Computed values

| Formula | Symmetry | Method | Energy separation ΔE to the next valence band [eV] |
|---|---|---|---|
| Cs2S2O6 | P63mc | DFT-r2SCAN | 0.14 |
| hydrodresserite (BaAl2(CO3)2(OH)4·3H2O) | - | r²SCAN+rVV10 | 0.00 |
| LaAuOS | P21, #4 | DFT-r2SCAN | 0.00 |
| TbBe3P3 | R-3, #148 | DFT-r2SCAN | 0.00 |
| glycine silver nitrate | P21/c, #14 | r²SCAN+rVV10 | 0.00 |
| Cs3Li2Br3Cl2 | I4/mmm | r²SCAN+rVV10 | 0.00 |
| Ca4BiO(PO4)3 | P21/m, #11 | DFT-r2SCAN | 0.00 |
| SrZrSiO5 | C2/c, #15 | DFT-r2SCAN | 0.02 |
| ZnBeI4 | I222, #23 | r²SCAN+rVV10 | 0.00 |
| Ti2GeO6 | P42/mnm, #136 | DFT-r2SCAN | 0.33 |
| CsAtF2 | R-3m, #166 | DFT-r2SCAN | 0.00 |
| C15H16O5 | P-1, #2 | r²SCAN+rVV10 | 0.00 |
| Ba3(BO3)As | P63/mmc, #194 | DFT-r2SCAN | 0.25 |
| Rb4SnO4 | P-1, #2 | DFT-r2SCAN | 0.00 |
| RbCuBr6 | P-1, #2 | r²SCAN+rVV10 | 0.12 |
| Ca2ScF7 | P21/c, #14 | DFT-r2SCAN | 0.00 |
| Sr2InRh3O8 | R3m, #160 | DFT-r2SCAN | 0.22 |
| Rb3Pm2DyO6 | C2/m, #12 | DFT-r2SCAN | 0.00 |
| Rb2KGaCl6 | P-3m1, #164 | r²SCAN+rVV10 | 0.03 |
| C5H4O3 | P212121 | r²SCAN+rVV10 | 0.00 |
| C14H12BrClOS | P1, #1 | r²SCAN+rVV10 | 0.00 |
| MgAlF5 | Immm, #71 | DFT-r2SCAN | 0.31 |
| Ba2LuNbO6 | Fm-3m | DFT-r2SCAN | 0.00 |
| K2PrNpO6 | Fm-3m, #225 | DFT-r2SCAN | 0.00 |
| AsSeCl | P21/c | r²SCAN+rVV10 | 0.53 |
| YBiO4 | P21/c, #14 | DFT-r2SCAN | 0.00 |
| Rb2NaVSe4 | Fddd | r²SCAN+rVV10 | 0.00 |
| CsCuZrS3 | Cmcm, #63 | DFT-r2SCAN | 0.28 |
| SrPtBr6 | C2/c, #15 | r²SCAN+rVV10 | 0.03 |
| Cd(PF6)Cl | P1, #1 | r²SCAN+rVV10 | 0.12 |
| Sr2ScTaS6 | P21/c, #14 | DFT-r2SCAN | 0.00 |
| Li3GaAs2 | Ibam, #72 | DFT-r2SCAN | 0.01 |